Pt$_4$AuCuSn$_2$ (Amm2, #38) / SevenNet-l3i5 (machine-learned potential) / lowest optical phonon at the zone centre (negative if imaginary) 28.16 cm⁻¹
rock salt yttrium monosulphide / DFT (r2SCAN) / spin polarisation of the current, negative for the minority spin 0.00 % / lowest plasma frequency of any direction 6.93 eV / highest plasma frequency of any direction 6.93 eV / resistivity times mean free path 10.0 10⁻¹⁶ Ω m² / resistivity times mean free path, along the best axis 10.0 10⁻¹⁶ Ω m² / resistivity times mean free path, along the worst axis 10.0 10⁻¹⁶ Ω m²
CuInSn (R$\bar{3}$m, #166) / r²SCAN+SOC / energy of formation -0.01 eV per atom
CrTiNbO6 (P42nm) / r²SCAN+U / energy above hull 7 meV/atom / density 4.97 g/cm³
ZnMo$_2$O$_7$ (P2$_1$, #4), Mo antisite on the Zn site (Mo$_{\mathrm{Zn}}$), at the allowed chemical potentials that minimize its formation energy / r²SCAN with HSE06 band edges / formation energy with Fermi level at valence band top (charge -2) 12.68 eV
Er$_2$AlS (Cmcm, #63), temperature: 300, mass of: S, mass: 96.0 / Boltzmann equation in r²SCAN, with S's mass set to 96 / mean width of the phonons, as a share of their frequency, at 300 K by the Boltzmann equation in r2SCAN, with one element's mass changed 1.48 % / share of the lattice thermal conductivity that is tunnelling between modes at 300 K by the Boltzmann equation in r2SCAN, with one element's mass changed 1.66 % / share of the heat-carrying phonons' scattering that is by four-phonon collisions at 300 K by the Boltzmann equation in r2SCAN, with one element's mass changed 6.2 % / free path beyond which half of the heat is carried at 300 K by the Boltzmann equation in r2SCAN, with one element's mass changed 53.2 nm
Ca$_2$Rh$_5$SnB$_2$ (P4/mbm, #127) / DFT (r2SCAN) / shear modulus 71.2 GPa / Young's modulus 187 GPa / Poisson ratio 0.31 / density 8.40 g/cm³ / hydrostatic bulk modulus 164 GPa / universal anisotropy index 0.37
AgAl3As2Te2 (P-4m2), -0.8% biaxial strain in the (100) plane / PBEsol+D3(BJ) / calculated smallest direct gap 0.709 eV
C$_{13}$H$_{14}$FNO$_6$ (P$\bar{1}$, #2) / r²SCAN+rVV10 shifted to the HSE06 gap / onset of direct absorption at 1 per μm 3.62 eV / calculated onset above band gap 0.02 eV / onset of direct absorption at 10 per μm 3.97 eV / direct absorption at 589 nm 0.00 per μm / efficiency of an ideal solar cell 0.5 μm thick by direct absorption 0.7 %
AgZnAsS$_3$ (Cc, #9) / DFT (r2SCAN) / largest Pockels coefficient 6.39 pm/V / largest n3r 125 pm/V / largest n3r over the permittivity along the field 11.1 pm/V
ordered Cd$_{0.25}$Zn$_{0.75}$Se$_{0.25}$Te$_{0.5}$S$_{0.25}$ (Pm, #6) / hybrid DFT (HSE06) / highest zone-centre vibration of the computed cell 269.0 cm⁻¹ / energy of mixing from CdZn3SeTe3 and CdZn3SeS3 in the Amm2 structure 24.65 meV/atom
Mo$_2$Ir$_2$PtB$_5$ (Imm2, #44) / DFT (r2SCAN) / permittivity at 633 nm (ε1) 1.6 / permittivity at 633 nm (ε2) 21
InSnCl3 (R-3) / rev-vdW-DF2 / net moment 0.00 μB per atom
La$_{12}$Co$_5$S (C2/m, #12) / r²SCAN+rVV10 / states at the Fermi level per eV per atom of its element (La 5d) 0.74 / states at the Fermi level per eV per atom of its element (La 4f) 0.070 / states at the Fermi level per eV per atom of its element (Co 3d) 0.24 / states at the Fermi level per eV per atom of its element (S 3p) 0.055
HfNiIrPt (Pmmm) / DFT (r2SCAN) / unscreened plasma energy of free electrons 4.07 eV / least unscreened plasma energy over polarisations 3.48 eV / lowest plasmon 14.06 eV / sunlight absorbed by an opaque piece 45 % / daylight through a 10 nm film 15 % / width of hyperbolic range 0.00 eV
Cs$_4$HBr$_2$Cl (P2/m, #10) / r²SCAN+rVV10 / mean electron mass 0.75 electron masses
chalcopyrite BeSnP$_2$, valence-band holes / HSE06 with spin–orbit coupling / highest power factor over relaxation time (300 K) 11 ×10¹⁰ W/(m K² s) / highest power factor over relaxation time (600 K) 37 ×10¹⁰ W/(m K² s) / highest power factor over relaxation time (900 K) 69 ×10¹⁰ W/(m K² s)
AlAs/In0.125Ga0.875P on GaAs(001) / HSE06 with spin–orbit coupling / electron barrier from the first layer into the second 0.015 eV / hole barrier from the first layer into the second -0.240 eV / calculated first layer's gap 1.971 eV / calculated second layer's gap 1.747 eV
BaTeS$_3$ (Pna2$_1$, #33) / r²SCAN+rVV10 / energy above hull 12 meV/atom / cohesive energy 3.87 eV/atom / density 4.21 g/cm³ / formation energy with spin-orbit coupling -1.071 eV/atom
Gd$_3$NbO$_7$ (Ama2, #40) / DFT (r2SCAN) / energy of formation -3.56 eV per atom
hexagonal YPdAl, (11$\bar{2}$1) facet, Al termination above Pd / DFT (r2SCAN) / work function 4.02 eV
Mn$_3$GeCl$_8$ (R$\bar{3}$m, #166) / r²SCAN+U+rVV10 / quadrupole coupling size (Ge) 7.10 MHz / highest NQR line (Ge) 1.18 MHz
ordered Ba$_{0.5}$Sr$_{0.5}$ZnSi$_{0.75}$Ge$_{0.25}$ (I4mm, #107) / DFT (r2SCAN) / energy of formation -0.44 eV per atom
wurtzite AlN (P63mc), Ge on Al's site next to interstitial H / hybrid DFT (HSE06) / net spin moment (charge +2) 0 μB / net spin moment (charge 0) 0 μB / net spin moment (charge -2) 0 μB
HfZrO4 (P-4m2) / hybrid DFT (HSE06) / energy of formation -3.58 eV per atom
AuSe$_2$Br (Cm, #8) / r²SCAN+rVV10 / mean Bader basin volume (Au) 21.5 Å³ / mean Bader basin volume (Se) 23.3 Å³ / mean Bader basin volume (Br) 32.2 Å³
ditantalum pentoxide (Ta$_2$O$_5$) (Cm, #8), Sm-on-Ta substitution (Sm$_{\mathrm{Ta}}$), at (0.48, 0, 0.45) on Wyckoff site 2a, growth optimized to form this defect / r²SCAN with HSE06 band edges / formation energy with Fermi level in mid gap 3.02 eV
PtGeSe$_3$ (C2/m, #12) / r²SCAN+rVV10 / field gradient Vzz (Ge) -2.18 ×10²¹ V/m² / field gradient's asymmetry (Ge) 0.13 / quadrupole coupling size (Ge) 10.3 MHz / highest NQR line (Ge) 1.72 MHz
elemental silicon (Si) / optB88-vdW / isotropic shear modulus 63.6 GPa / isotropic Young's modulus 154 GPa / isotropic Poisson's ratio 0.210 / elastic constant C11 153 GPa / elastic constant C12 56.0 GPa / elastic constant C13 56.0 GPa [experiment: shear modulus = 63.7 GPa (300 K, sqrt(C44(C11-C12)/2) from single-crystal constants), Young's modulus = 160 GPa (298 K), Poisson's ratio = 0.223 (isotropic aggregate from single-crystal data), C11 = 167.72 GPa, C12 = 64 GPa (cubic, single crystal, 298 K), C13 = 67.4 GPa (single crystal, sample axes, axes 1 and 2 not cube axes, laser ultrasonics group velocity)]
Nb3Ru4Al (I4/mmm) / SevenNet-0 (machine-learned potential) / lowest optical phonon at the zone centre (negative if imaginary) 58.78 cm⁻¹
HfCo2Si2 (I4/mmm), (103) surface, ending in Co over Si / DFT (r2SCAN) / tensile surface stress averaged over directions 0.6 N/m
MnSn$_2$O$_6$ (P4$_2$/mnm, #136) / r²SCAN+U / Curie temperature 20 K / mean field temperature 29 K / Curie Weiss temperature 29 K / magnon bandwidth 12 meV / spin wave stiffness 14 meV Å² / exchange stiffness 0.17 pJ/m